Simulation summary

[r2SCAN] calcite LuBO3: energy of formation = -3.32 eV/atom